First-principles data

hexagonal CuF₃ (space group P6₃22, #182) was studied in HSE06, where its unit cell volume (8 atoms) equals 87.63 Å³.

tetragonal LuCo₂Ge₂ (space group I4/mmm, #139) was studied in r2SCAN, where its cell volume V equals 150.2 Å³, its number of atoms in the cell equals 10 and its volume per atom equals 15.02 Å³.

Within r2SCAN, trigonal Rb₂₄La₇MoSb₁₆O₄₈ (space group P3̄m1, #164) is found to have a unit cell volume of 2028 Å³ and a number of formula units Z of 1.

Within MACE-MPA-0 (machine-learned potential), rhombohedral Na₃Ag₃Sb₂ (space group R3̄m, #166) is found to have a unit cell volume (hexagonal axes, Z = 3) of 642.6 Å³.

Within PBE, hexagonal In₃CuS₃Te₂ (space group P6̄2m, #189) is found to have a conventional cell volume (9 atoms) of 310.5 Å³.

Ti3AlC (space group Pm-3m) was studied in optB88-vdW, where its cell volume V equals 73.07 Å³ and its number of formula units Z equals 1.

Within r2SCAN, rhombohedral CuRhF₆ (space group R3̄, #148) is found to have a unit-cell volume (hexagonal axes, 24 atoms) of 274.6 Å³.

Cd3Al2O6 (space group R3m) was studied in PBEsol, where its volume of the conventional unit cell (hexagonal axes) equals 411.8 Å³, its number of atoms in the cell equals 33 and its volume per atom equals 12.48 Å³.